First-principles data

Calculations on Mo2S3 [P21/m] with DFT-PBE yield a volume of the conventional unit cell (10 atoms) of 166.8 Å³.

With HSE06+D3, we obtain for MoTeSe [P-3m1] a cell volume (6 atoms) of 124.9 Å³.

With r²SCAN+rVV10, we obtain for RaSbO2I [Cmcm] a unit-cell volume (Z = 4) of 514.2 Å³ and a volume per atom of 25.71 Å³.

Calculations on TiGeO4 [F-43m] with DFT-PBEsol yield a volume of the conventional unit cell (Z = 4) of 551.1 Å³ and a volume per atom of 22.96 Å³.

With rVV10, we obtain for CCl3F3Sn [C2/m] a unit-cell volume (32 atoms) of 732.2 Å³ and a volume per atom of 22.88 Å³.

With PET-OMAD-S (machine-learned potential), we obtain for ScAlN2 [P4/mmm] a conventional cell volume of 39.65 Å³, a number of formula units Z of 1 and a volume per atom of 9.913 Å³.

With SevenNet-0 (machine-learned potential), we obtain for the barium calcium titanium selenide BaCaTiSe4 [P4/nbm] a cell volume (Z = 2) of 491.6 Å³ and a volume per atom of 35.11 Å³.

Calculations on HgZn2S2Se [P3m1] with DFT-PBE yield a volume of the unit cell of 280.7 Å³, a number of formula units Z of 2 and a volume per atom of 23.39 Å³.